Calculated properties

We ran DFT (r2SCAN) on ordered PdSn₀.₂₅Ge₀.₇₅ (space group Pm) and found that its distance to the convex hull is 16 meV/atom, its cohesive energy of the solid is 4.34 eV atom⁻¹, its N(EF) is 0.27 per eV per atom, its unenhanced Sommerfeld coefficient γ is 1.28 mJ/(mol K²), its theoretical density is 9.30 g/cm3 and its formation energy per atom including spin-orbit coupling is -0.420 eV atom⁻¹.